First-principles data

When AgAuYCa (No. 216) is calculated with OFR2, the unit cell volume is 363.6 Å³ and the number of atoms in the cell is 16.
When strontium disilicide (No. 191) is calculated with r2SCAN meta-GGA, the unit cell volume (3 atoms) is 68.28 Å³.
We ran revPBE on TiPtSi (F222) and found that its unit cell volume (Z = 8) is 372.2 Å³ and its volume per atom is 15.51 Å³.
We ran r2SCAN meta-GGA on SrAg9Al2 (I41/amd) and found that its unit cell volume is 917.3 Å³ and its number of formula units Z is 4.
We ran HSE12s on GaAlAu2O4 (No. 166) and found that its unit cell volume (hexagonal axes) is 274.3 Å³, its number of formula units Z is 3 and its volume per atom is 11.43 Å³.
We ran r2SCAN meta-GGA on rhodium vanadate (No. 30) and found that its unit cell volume is 120.5 Å³ and its number of formula units Z is 2.
We ran DFT (PBEsol) on zinc-blende beryllium selenide (No. 216) and found that its unit cell volume is 135.4 Å³ and its number of formula units Z is 4.
We ran r2SCAN+rVV10 on IrMgKCl6 (No. 163) and found that its unit cell volume (Z = 2) is 466.0 Å³.